- BiSiTe3 [R-3]: r2SCAN+rVV10 E above hull 0.0 meV/atom, cohesive energy per atom 3.20 eV atom⁻¹, crystallographic density Dx 6.12 g/cc, formation energy per atom including spin-orbit coupling -0.176 eV atom⁻¹
- Ra2PbCeO6 [R-3]: r²SCAN E above hull 0.0 meV/atom, cohesive energy per atom 5.32 eV atom⁻¹, crystallographic density Dx 8.75 g/cc, formation energy per atom including spin-orbit coupling -2.620 eV atom⁻¹
- Rb2PbGeI6 [Fm-3m]: r2SCAN+rVV10 E above hull 71 meV/atom, cohesive energy per atom 2.70 eV atom⁻¹, crystallographic density Dx 4.54 g/cc, formation energy per atom including spin-orbit coupling -0.918 eV atom⁻¹
- CaF2 [Fm-3m]: r²SCAN E above hull 0.0 meV/atom, cohesive energy per atom 5.53 eV atom⁻¹, crystallographic density Dx 3.22 g/cc; vs experiment: cohesive energy = 1548 kJ/mol (enthalpy of atomization), density = 3.18 g/cm³ (CaF2 type)
- MnVF6 [P-1]: r2SCAN+U E above hull 0.0 meV/atom, crystallographic density Dx 3.44 g/cc
- Tl2TeI8 [C2/m]: r2SCAN+rVV10 E above hull 84 meV/atom, cohesive energy per atom 1.98 eV atom⁻¹, crystallographic density Dx 5.43 g/cc, formation energy per atom including spin-orbit coupling -0.236 eV atom⁻¹
- BaSrLa4O8 [Pmc21]: r²SCAN E above hull 24 meV/atom, cohesive energy per atom 6.45 eV atom⁻¹, crystallographic density Dx 6.22 g/cc
- C4H16Cl2CuN4O8 [P-1]: r2SCAN+U+rVV10 E above hull 599 meV/atom, crystallographic density Dx 2.07 g/cc